## Co6NiPt [P4/mmm], 1 + 1 superlattice
PBEsol results
electronic density of states near the Fermi level (within about 0.4 eV): 1.132 states/eV per atom
DOS spin polarization near EF: -61.87 %
arithmetic mean of the Voigt and Reuss shear moduli: 117.4 GPa
Young's modulus E in the Hill approximation: 302.8 GPa
C11: 434.4 GPa
C12: 106.3 GPa

## (111)-oriented LiBa₂OsO₆ surface [Fm3̄m, #225], Li-terminated, with BaO₃ beneath
r2SCAN results
WF: 2.9 eV

## ScSbTe [P4/nmm, #129]
r²SCAN+SOC results
E_f: -1.0 eV per atom

## half-Heusler ErAuPb
r2SCAN results
phonon contribution to the Helmholtz free energy (T = 50 K): 16 meV/atom
phonon contribution to the Helmholtz free energy (T = 100 K): 9 meV/atom
phonon contribution to the Helmholtz free energy (T = 200 K): -22 meV/atom
phonon contribution to the Helmholtz free energy (T = 298 K): -64 meV/atom
phonon contribution to the Helmholtz free energy (T = 600 K): -239 meV/atom
phonon contribution to the Helmholtz free energy (T = 1000 K): -531 meV/atom

## LaAsSe [I4/mmm]
r²SCAN+rVV10 results
unscreened Drude plasma energy: 4.90 eV
lowest principal unscreened plasma frequency: 0.67 eV
lowest plasmon energy: 2.29 eV
width of the transparent region above the plasmon frequency: 0.00 eV
solar absorptance of an opaque sample: 50 %

## SrAlGeF [P4/nmm, #129], free holes
HSE06 with spin–orbit coupling results
S at carrier concentration 1e+18 cm⁻³ and T = 900 K: 51 uV/K
S at carrier concentration 1e+19 cm⁻³ and T = 900 K: 54 uV/K
S at carrier concentration 1e+20 cm⁻³ and T = 900 K: 77 uV/K
S at carrier concentration 1e+21 cm⁻³ and T = 900 K: 83 uV/K

## CaCo2Ge2 [I4/mmm]
r2SCAN results
remark: the magnetic order is undecided
total magnetic moment per atom: 0.0 μB/atom

## CaCuP [P6₃/mmc, #194], O at the P position (OP)
r²SCAN with HSE06 band edges results
ε(0/1−) − Ev: 0.26 eV
Ec − ε(0/1−): 0.16 eV

## In2SnBi [Pmmn]
r²SCAN+rVV10 results
nearest-neighbour In–Bi distance: 3.05 Å
nearest-neighbour In–Sn distance: 3.05 Å

## CaZn2Ge2 [C2/m]
r2SCAN results
mean Ca Bader volume: 14.5 Å^3
mean Zn Bader volume: 16.2 Å^3
mean Ge Bader volume: 24.4 Å^3

## Sr₂Au₃ [R3̄m, #166]
r2SCAN results
λ_dip (reflectance): 400 nm
reflectance at the dip: 22 %

## Y₈PTe₄Se₃ [R3̄m, #166]
r²SCAN+rVV10 results
phosphorus electric field gradient (Vzz): -0.01 ×10²¹ V/m²
selenium electric field gradient (Vzz): -1.13 ×10²¹ V/m²
ηQ(Se): 0.63

## Ba₂VO₄ [I4/mmm, #139], +2% biaxial strain in the (100) plane
vdW-DF2 results
electronic density of states near the Fermi level (within about 0.2 eV): 0.479 states/eV per atom
DOS spin polarization near EF: 96.10 %
maximum site-projected spin moment: 0.913 Bohr magnetons

## La₂TeO₆ (lanthanum orthotellurate) [P2₁/c, #14]
r2SCAN results
electron effective mass along [010]: 0.89 m0
electron effective mass me* along the a direction: 0.99 m0
me* (⊥ ab): 1.2 m0

## C₂₀H₁₇NO₂ [P1, #1]
r²SCAN+rVV10 results
electron DOS mass mde: 5.7 m0
conduction-band effective DOS at 300 K: 3.4e+20 per cm³
energy of the next conduction band above the lowest one: 0.04 eV
hole effective mass: 7.6 m0
hole density-of-states effective mass: 6.4 m0
effective DOS Nv (T = 300 K): 4e+20 per cm³

## BaSn₂O₃ [C2, #5]
r2SCAN results
electron effective mass along [010]: 0.73 m0
me* at 15° from c: 0.83 m0
mn* at 15° to the bc-plane normal: 2.1 m0

## body-centered cubic columbium
vdW-DF-cx results
C33: 261 GPa
C44: 15.1 GPa
C66: 15.1 GPa
observed: C44 28 GPa (bcc, single crystal, ultrasonic)

## (001)-oriented Ca₂AgIn surface [Pmma, #51], 10.5 Å film
PBEsol results
surface energy per unit area: 0.8 J/m^2

## Na₂Fe₂Cl₇ [P2₁, #4]
r²SCAN+U+rVV10 shifted to the HSE06 gap results
calculated E_onset − Eg: 1.17 eV
E_onset (direct absorption, α = 10/μm): 3.49 eV
direct optical absorption coefficient α at λ = 589 nm: 0.00 per μm
limiting efficiency of a 0.5-micrometre-thick solar cell based on the direct absorption spectrum: 2.6 %

## HgCd2Te2Se [Cmc21], (310) surface
r²SCAN+rVV10 results
surface energy per unit area: 0.3 J/m^2

## PbSc₂RuO₆ [R3, #146]
PBEsol results
electronic density of states near the Fermi level (within about 0.2 eV): 0.477 states/eV per atom
DOS spin polarization near EF: -98.10 %
maximum site-projected spin moment: 1.156 Bohr magnetons

## Sc₂In₃ [Fdd2, #43]
r2SCAN results
Re(ε) at 633 nm: -1.3
imaginary part of the dielectric function at 633 nm: 17

## (100)-oriented NaBa₄Sb₃O₁₂ surface [Im3̄m, #229], terminated by half a layer of Ba₄O₂, with O beneath
r2SCAN results
shift of the outer Ba atoms toward the vacuum, relative to the slab midplane: -0.13 Å
shift of the outer O atoms toward the vacuum, relative to the slab midplane: -0.11 Å

## BaAg₂Ge₂ [I4/mmm, #139]
r2SCAN results
superconducting pairing gap: 0.026 meV
London penetration length: 45 nm
superconducting coherence length: 4700 nm
renormalized Sommerfeld coefficient γ0(1 + λep): 5.7 mJ/(K² mol of formula units)
N(EF) for both spins: 0.35 per eV per atom
Drude plasma frequency: 5.2 eV